Computed values

| crystal | symmetry | case | theory | remark | result | expt. |
|---|---|---|---|---|---|---|
| CoSbAs | Pmn21 | - | HSE06 | - | computed E$_{g}$ 0.00 eV | - |
| FeGe2 | P42/mnm | - | LDA | - | relative energy E$_{rel}$ (reference: I4/mcm structure) 31.34 meV atom⁻¹ | - |
| AuGe$_{4}$Ni$_{2}$ | R-3m | - | r2SCAN | - | DOS at E$_{F}$ with SOC 0.32 per eV per atom | - |
| La$_{10}$Sb$_{3}$Si$_{3}$ | P-62m | - | r2SCAN | - | total spin moment (SOC included) 6.35 μB per formula unit | - |
| BaBe$_{12}$Cu | Fm-3c | - | r2SCAN | - | net magnetic moment μ 0.00 μ_B/atom | - |
| C$_{15}$H$_{11}$NO$_{2}$ | P-1 | - | r2SCAN+rVV10 | - | d$_{NN}$(C–H) 1.08 Å; d$_{NN}$(C–O) 1.21 Å; shortest C–C bond length 1.38 Å; d$_{NN}$(C–N) 1.39 Å | - |
| LaMnO$_{6}$SnSr | P1 | - | r2SCAN+U and HSE06 | signs depend on the cell's orientation | piezoelectric modulus e$_{21}$ -0.04 C/m²; piezoelectric modulus e$_{22}$ -0.10 C/m²; piezoelectric modulus e$_{23}$ -0.18 C/m²; piezoelectric modulus e$_{24}$ 0.01 C/m²; piezoelectric modulus e$_{25}$ -0.06 C/m²; piezoelectric modulus e$_{26}$ 0.08 C/m² | - |
| NaCmSiO4 | Pnma | - | r2SCAN | - | computed E$_{gap}$ with SO coupling 3.01 eV | - |
| CaLaPd$_{2}$Sb$_{2}$ | P-3m1 | lattice parameters set to BaLaPd$_{2}$Sb$_{2}$ values | HSE06 | - | lowest zone-center optical phonon frequency (negative if imaginary) 45.10 1/cm | - |
| Ru$_{6}$SnTi$_{5}$ | Immm | - | r2SCAN | - | resistivity–mean free path product along the worst axis 104 ×10⁻¹⁶ Ω m² | - |
| Ag$_{3}$FO$_{4}$S | P-43m | hole carriers | r2SCAN with spin–orbit coupling | The undoped crystal's own electrons and holes change the coefficient by 10 μV/K or more up to 10¹⁸ per cm³ at 900 K, and the second set's often at heavier doping and lower temperature too. Those values hang on the gap, and on giving electrons and holes the same relaxation time. r2SCAN usually makes a gap too narrow. HSE06 gives these bands a gap of 2.55 eV | thermoelectric power at room temperature and a carrier density of 1e+18 cm⁻³ 643 μV K⁻¹; thermoelectric power at room temperature and a carrier density of 1e+19 cm⁻³ 445 μV K⁻¹; thermoelectric power at room temperature and a carrier density of 1e+20 cm⁻³ 253 μV K⁻¹; thermoelectric power at room temperature and a carrier density of 1e+21 cm⁻³ 109 μV K⁻¹ | - |
| La4Zn3In5 | Pm | - | r2SCAN | - | density of electronic states at ε$_{F}$ 0.48 per eV per atom | - |
| CuIn$_{2}$LiTe$_{4}$ | I-4 | neutral V$_\text{Te}$ center, Te-rich conditions | r2SCAN+rVV10 | - | formation energy E$_{f}$ 2.19 eV | - |
| CoNi$_{2}$Pd | P4/mmm | - | PET-OMat-S (machine-learned potential) | - | enthalpy of formation 0.02 eV atom⁻¹ | - |
| CsCl-type HK | - | -1.2% (001) biaxial strain | LDA | - | lowest zone-center optical phonon frequency (negative if imaginary) 509.9 1/cm; orientationally averaged electronic relative permittivity ε$_{r}$,∞ 3.438; direction-averaged n(0) 1.854; birefringence (n$_{e}$ − n$_{o}$) 0.005 | unstrained HK (Fm-3m): refractive index 1.453 (at 589 nm, 298 K) |
| GePt$_{5}$V | P4/mmm | - | r2SCAN | - | net magnetic moment μ 0.19 μ_B/atom | - |
| PdSnZr | F-43m | -1% (111) biaxial strain | PBEsol | - | lowest zone-center optical phonon frequency (negative if imaginary) 179.0 1/cm | - |
| F$_{2}$NaO$_{2}$Os | P2$_{1}$/c | - | r2SCAN | - | highest spin moment in any atom-centred sphere 0.91 μ_B; mean spin splitting ⟨ΔE$_{s}$⟩ of the filled bands (topmost 1 eV) 0.041 eV; average spin splitting in the lowest 1 eV of unoccupied states 0.031 eV; energy difference E$_{non}$-AM − E$_{AM}$ between the most stable non-altermagnetic and altermagnetic orders 0.0 meV per magnetic atom | - |
| MnZr2TaO8 | C2/m | - | r2SCAN+U | - | elastic stiffness constant C$_{44}$ 114 GPa; elastic stiffness constant C$_{55}$ 82.3 GPa; elastic stiffness constant C$_{66}$ 42.9 GPa; elastic stiffness constant C$_{15}$ 23.9 GPa; elastic stiffness constant C$_{25}$ -7.5 GPa; elastic stiffness constant C$_{35}$ 8.7 GPa | - |
| Ba$_{3}$O$_{5}$Sn | I4/mcm | hole carriers | HSE06 with spin–orbit coupling | - | thermoelectric power at room temperature and a carrier density of 1e+18 cm⁻³ 735 μV K⁻¹; thermoelectric power at room temperature and a carrier density of 1e+19 cm⁻³ 537 μV K⁻¹; thermoelectric power at room temperature and a carrier density of 1e+20 cm⁻³ 340 μV K⁻¹; thermoelectric power at room temperature and a carrier density of 1e+21 cm⁻³ 154 μV K⁻¹ | - |
| NiPt$_{6}$Ru | C2/m | - | r2SCAN with spin–orbit coupling | - | spin contribution to the magnetization 0.43 T | - |
| As$_{2}$BeNa$_{2}$Sn | P3m1 | - | r2SCAN | - | electron effective mass m$_{n}$* (density of states) 0.90 mₑ; conduction-band effective DOS at room temperature 2.1e+19 per cm³; CB1–CB2 separation 1.06 eV; effective mass of a hole (m*$_{h}$) 0.48 mₑ; hole density-of-states effective mass 1.8 mₑ; effective density of states in the valence band at room temperature 6.2e+19 per cm³ | - |
| cubic ZnAl$_{2}$O$_{4}$(110) with a fcc Ag(110) overlayer | - | - | r2SCAN+rVV10 | - | closest atomic contact across the interface 2.27 Å; interface dipole Δ -0.312 eV | - |
| Ca$_{3}$Cl$_{12}$Cs$_{4}$Pu | Im-3m | - | r2SCAN+rVV10 | - | V/N 31.9 Å3/atom | - |
| CaFeO$_{14}$P$_{4}$V | P1 | - | r2SCAN+U | - | ΔE$_{hull}$ 74 meV atom⁻¹; crystallographic density D$_{x}$ 2.99 g/cm3 | - |
| Ag$_{2}$FeY$_{5}$ | Pbam | - | r2SCAN | - | ⟨μ$_{spin}$(Fe)⟩ within atomic spheres 2.26 μ_B | - |
| Ba2AuIn5 | Cmcm | - | r2SCAN | - | crystallographic density D$_{x}$ 7.21 g/cm3; ΔE vs. competing phases 49 meV atom⁻¹; cohesive energy of the solid 3.02 eV atom⁻¹; density of states at the Fermi energy 0.37 per eV per atom | - |
| BeO$_{2}$Zn | I-42d | - | r2SCAN | - | enthalpy of formation -2.26 eV atom⁻¹ | - |
| Ag$_{2}$O$_{4}$U | I4/mmm | - | PBEsol | - | average electron effective mass 0.40 mₑ | - |
| Pmmn Ag3Sn(100) on Cmce FeSi2(110) | - | - | r2SCAN+rVV10 | - | closest atomic contact across the interface 2.46 Å; interface dipole Δ -0.29 eV | - |
| GaYZn | P6$_{3}$mc | - | r2SCAN | - | a-axis lattice constant 4.381 Å; unit-cell edge length c 7.202 Å; crystallographic density D$_{x}$ 6.215 g/cm3; average nearest-neighbor distance 2.705 Å; shortest Y nearest-neighbour distance 2.960 Å; maximum distance from Y to its first-shell neighbors 3.601 Å | - |
| SnS$_{2}$ monolayer supported on Sb(0001) | - | - | r2SCAN+rVV10 | - | unrelaxed separation energy per unit area 0.265 J/m^2; height of the monolayer above the substrate surface 3.34 Å; contact work function 4.15 eV | - |